Computed values

Crystal; Symmetry; Method; Result
C₁₂H₁₄CoLiN₁₀O₂; C2/c, monoclinic; r2SCAN+rVV10; distance to the next valence band 0.00 eV
Sc₃AgAl₂; P4/mmm, tetragonal; DFT (r2SCAN); "electrons per atom (filled shells, Sc 3d) 1.9; band centre from the Fermi level (filled shells, Sc 3d) -1.72 eV; electrons per atom (filled shells, Ag 4d) 9.7; band centre from the Fermi level (filled shells, Ag 4d) -5.30 eV; electrons per atom (filled shells, Al 3p) 2.5; band centre from the Fermi level (filled shells, Al 3p) -2.50 eV"
Sr2GaBiP; P21/m; r2SCAN+rVV10; "wavelength (dip in reflectance) 580 nm; reflectance (dip in reflectance) 31 %"
Nb₂MoNi; P4/mmm, tetragonal; DFT-PBEsol; "elastic constant C13 144.3 GPa; elastic constant C33 329.4 GPa; elastic constant C44 49.95 GPa; Drude plasma energy (mean over directions) 5.144 eV; Drude plasma energy (in the basal plane) 4.999 eV; Drude plasma energy (along c) 5.422 eV"
Fe2Pt2PdNi2; C2/m; DFT (r2SCAN); "density of states within about 0.2 eV of the Fermi level 0.745 states/eV per atom; spin polarisation near the Fermi level -66.27 %; largest spin moment on one atom 3.153 μB"
Li₂HgGa₂Cl₆; P-1, triclinic; r2SCAN+rVV10; "mean Bader basin volume (Li) 4.0 Å³; mean Bader basin volume (Hg) 39.5 Å³; mean Bader basin volume (Ga) 15.9 Å³; mean Bader basin volume (Cl) 33.4 Å³"
hexagonal indium manganite; P6₃cm, hexagonal; r2SCAN+U; "gain of the lowest order found, collinear or not, over the try's own 5.9 meV per magnetic atom; gain of a non-collinear order with the crystal held 6.0 meV per magnetic atom; angle between the nearest spins that lie on no one line 120 °; gain of a non-collinear order over the lowest collinear one 5.9 meV per magnetic atom; gain of a non-coplanar order over the lowest flat or collinear one 0.0 meV per magnetic atom; lead of the lowest order, collinear or not, over parallel spins 45 meV per magnetic atom"
SrNiAl4; Cmcm; DFT (r2SCAN); "absorption of a small sphere in water (400 to 700 nm) 15 μm²/μm³; absorption of a small sphere in water (700 to 1350 nm) 4.6 μm²/μm³"